DFT results

Within r²SCAN+rVV10, RbNaTiO3 (space group C2/c) is found to have a shear modulus of 23 GPa and a Young's modulus of 62 GPa.
B2 ZrRu (space group Pm-3m) was studied in r2SCAN meta-GGA, where its shear modulus equals 89 GPa and its Young's modulus equals 231 GPa.
EuCo2P2 (europium cobalt phosphide) (space group I4/mmm) was studied in DFT (PBE), where its shear modulus equals 46.1 GPa and its Young's modulus equals 118 GPa.
VSi2O6 (space group P42/mnm) was studied in DFT (PBE), where its shear modulus equals 171 GPa and its Young's modulus equals 420 GPa.